{"formula": "Hf2FeCu", "sg": "Fm-3m", "xc": "r²SCAN", "L* value": 75, "a* (CIELAB colour)": 1, "color parameter b*": 5, "C* (CIELAB color)": 5}